triclinic CuAl3Se5 (P1) by r²SCAN (remark: signs depend on the cell's orientation) -> NLO coefficient d16 8.59 pm/V, NLO coefficient d14 -7.27 pm/V, NLO coefficient d13 6.74 pm/V, NLO coefficient d12 -6.43 pm/V, NLO coefficient d22 -5.31 pm/V, NLO coefficient d32 -4.44 pm/V
cubic CaCd3O4 (Pm-3m) by r²SCAN -> mean Ca Bader volume 11.0 Å³, mean Cd Bader volume 14.2 Å³, mean O Bader volume 12.9 Å³
monoclinic In3AlN3As (Pm), +2.4% biaxial strain in the (100) plane by GGA-PBEsol -> volume per atom 17 Å³ per atom
rhombohedral ordered BiSb0.5As0.5 (R3m) by r2SCAN+rVV10 -> width of the hyperbolic region 0.00 eV, absorptive part ε_2 of the interband dielectric function averaged from 800 to 2500 nm 17
Zr5NiZn4 (P4/mmm) by r²SCAN -> rigidity modulus 42.8 GPa, Young's modulus 115 GPa, Poisson ratio 0.34, crystal density 7.17 g cm⁻³, modulus of hydrostatic compression 117 GPa, Ranganathan–Ostoja-Starzewski anisotropy index 0.86
MnP-type PdGe, at 300 K by r²SCAN -> median mean free path Λ of thermal energy carriers 21 nm, median phonon group velocity (heat-carrying modes) 2.2 km s⁻¹, median phonon scattering time for heat-carrying modes 8.3 ps
Pd3Sn(111) on silicon diselenide (100) by r2SCAN+rVV10 (remark: this method failed a lab check: work of separation) -> W_sep 0.460 J m⁻²
C22H26Br2CuN2O4 (P-1) by r2SCAN+rVV10 -> electron effective mass m_n* (density of states) 8.6 m_e, effective conduction band density of states (300 K) 6.4e+20 cm⁻³, E(next same-spin CB) − E(lowest CB) 0.88 eV, energy of the opposite-spin conduction band minimum above the CBM 0.89 eV, valence-band hole effective mass 12 m_e, valence-band density-of-states effective mass 7.2 m_e